{"formula": "LuLi3Sb2", "sg": "P-3m1", "xc": "r2SCAN shifted to the HSE06 gap", "calculated absorption threshold measured from the band-gap energy [eV]": 1.32, "direct absorption onset at α = 10 μm⁻¹ [eV]": 1.70, "direct optical absorption coefficient α at λ = 589 nm [per μm]": 28, "ideal solar cell efficiency for a 0.5 μm thick absorber with direct absorption only [%]": 0.3}
{"formula": "KCu2ScB2S6", "sg": "P63/m", "xc": "HSE06 hybrid DFT", "volume per atom [Å3/atom]": 22.2}
{"formula": "AlInAsSb", "sg": "Pmm2", "case": "-1.2% biaxial strain in the (100) plane", "xc": "r2SCAN meta-GGA", "a [angstrom]": 4.339, "cell length b [angstrom]": 4.300, "lattice parameter c [angstrom]": 6.062, "density ρ [g/cm^3]": 4.970, "mean NN distance [angstrom]": 2.577, "distance from arsenic to the closest atom in its first coordination shell [angstrom]": 2.515}
{"formula": "CdMo3", "sg": "Pm-3n", "xc": "DFT-LDA", "calculated VBM–CBM gap [eV]": 0.00}
{"formula": "Cr3GaMg2S8", "sg": "R-3m", "xc": "r2SCAN shifted to the HSE06 gap", "refractive index extrapolated to infinite wavelength": 2.63, "ion-clamped dielectric constant": 6.91, "n(589 nm)": 2.89, "Δn(λ → ∞)": 0.027, "birefringence at a wavelength of 589 nm": 0.041, "direct absorption onset at α = 1 μm⁻¹ [eV]": 2.68}
{"formula": "LiAlSiO4·H2O", "sg": "Pna21", "xc": "r2SCAN meta-GGA", "ΔHf [eV per atom]": -2.44}
{"formula": "MgFeAlO4", "sg": "Imma", "case": "Cl substituting for O (next to 2 Al, 1 Fe and 1 Mg), 1 in 16", "xc": "HSE06 hybrid DFT", "remark": "doubtful: the run may have ended in a false, metastable or unconverged electronic or spin state", "calculated largest eigenvalue gap in the neighborhood of the Fermi level [eV]": 1.692, "calculated HOMO-LUMO gap [eV]": 0.194}
{"formula": "BaNi5Ga3", "sg": "P-6m2", "xc": "r2SCAN meta-GGA", "bulk modulus [GPa]": 103}
{"formula": "brookite TiO2", "case": "vanadium substituting for titanium, in the growth that favours it most", "xc": "r2SCAN with HSE06 band edges", "defect formation energy of the +1 charge state for EF at the valence band edge [eV]": -2.22, "defect formation energy of the -1 charge state for EF at the valence band edge [eV]": 3.11}
{"formula": "GaBP2", "sg": "R3m", "case": "+2% biaxial strain in the (0001) plane", "xc": "DFT-LDA", "energy difference ΔE with respect to the unstrained lattice [meV atom⁻¹]": 9.168, "avg. in-plane stress (+ = tension) [GPa]": 4.617}
{"formula": "ZnCa2O3", "sg": "P-3m1", "xc": "WC", "average electron effective mass [m0]": 0.38}
{"formula": "Os2Se5", "sg": "C2/m", "xc": "DFT (PBEsol)", "remark": "doubtful", "density of states within about 0.2 eV of the Fermi energy [states/eV per atom]": 0.420}
{"formula": "ZnCu2I4", "sg": "I-42m", "case": "+2% uniaxial strain along [100], other dimensions held", "xc": "DFT (PBEsol)", "minimum optical phonon frequency ω_min at the Γ point (imaginary modes negative) [1/cm]": 49.72, "mean high-frequency relative permittivity": 5.738, "long-wavelength refractive index n∞ averaged over polarisation directions": 2.395}
{"formula": "AlGa2BP4", "sg": "I-42m", "xc": "DFT (PBEsol)", "minimum optical phonon frequency ω_min at the Γ point (imaginary modes negative) [1/cm]": 134.7, "lattice thermal conductivity at 300 K, averaged over x, y and z [W/(m K)]": 47.11, "phonon thermal conductivity κph in the plane normal to c at 300 K [W/(m K)]": 50.00, "phonon thermal conductivity along the c-axis at 300 K [W/(m K)]": 41.33, "κl,avg (300 K, no isotope scattering) [W/(m K)]": 49.32}
{"formula": "thiospinel Rh2CoS4", "sg": "Fd-3m", "xc": "r2SCAN meta-GGA", "mean linear thermal expansivity at 1000 K [ppm/°C]": 6.6, "mean linear thermal expansivity at 1300 K [ppm/°C]": 6.7}
{"formula": "Zn3As2Se6", "sg": "I-43m", "xc": "HSE06 hybrid DFT", "calculated Eg (direct) [eV]": 2.81}
{"formula": "CrGaGeS5", "sg": "P2/c", "xc": "r2SCAN+rVV10", "remark": "the magnetic order is undecided", "magnetization M [Bohr magnetons per atom]": 0.19}
{"formula": "In3AlO6", "sg": "R-3", "case": "N on O's site, site 18f at 0.02 0.2 0.4", "xc": "HSE06 hybrid DFT", "remark": "further charges may be stable", "E(0/+3) - E_VBM [eV]": 1.24, "E_CBM - E(0/+3) [eV]": 2.09, "E(−1/0) - E_VBM [eV]": 1.98, "E_CBM - E(−1/0) [eV]": 1.35}
{"formula": "InPd2Ti2", "sg": "P4/mbm", "case": "(100) slab, 3.7 Å film", "xc": "r2SCAN meta-GGA", "mean NN distance [angstrom]": 2.622, "geometric slab thickness excluding atomic radii [angstrom]": 3.141, "minimum nearest-neighbour distance [angstrom]": 2.514}
{"formula": "Ag2AuAsS4", "sg": "I-4", "xc": "r2SCAN shifted to the HSE06 gap", "no(589 nm)": 3.12, "refractive index nc at 589 nm": 3.79}
{"formula": "RbF(100) on Si(110), fit 4", "xc": "r2SCAN+rVV10 with HSE06 band edges", "valence-band offset (film minus the substrate) [eV]": -4.48, "conduction-band offset (film minus the substrate) [eV]": 2.15}
{"formula": "BaThP2O8", "sg": "C2/c", "xc": "r2SCAN meta-GGA", "u_rms(Ba) along a at 298 K [angstrom]": 0.093, "rms displacement of Ba along the b axis at 298 K [angstrom]": 0.127, "square root of the c-axis mean-square displacement (MSD) of Ba at 298 K [angstrom]": 0.131, "u_rms(Th) along a at 298 K [angstrom]": 0.080, "rms displacement of Th along the b axis at 298 K [angstrom]": 0.078, "square root of the c-axis mean-square displacement (MSD) of Th at 298 K [angstrom]": 0.091}
{"formula": "ZnAgRbSe2", "sg": "Cmme", "xc": "PET-MAD-S 1.6 (machine-learned potential)", "ΔHf [eV per atom]": -0.85}
{"formula": "CaSiN2", "sg": "Pbca", "case": "O_N, site 8c at 0.2 0.57 0.41", "xc": "r2SCAN with HSE06 band edges", "remark": "further charges may be stable", "E(−1/+1) - E_VBM [eV]": 3.89, "E_CBM - E(−1/+1) [eV]": 0.85}